crystal & theory & ideal work of separation [J/m^2] & shortest interfacial contact distance [angstrom] & contact potential difference Φ(FeB) − Φ(Fe) [eV] \\
\hline
orthorhombic FeB(210) on cubic Fe(100) & r²SCAN+rVV10 & 4.19 & 1.94 & 1.29 \\